Calculated properties

Compound  Space group  Theory  Result
Fe5Co  P2/m  TM  total magnetic moment 14.14 μB per formula unit
Hf2N2Po  C2/c  r2SCAN+rVV10  net magnetic moment per f.u. 0.00 Bohr magnetons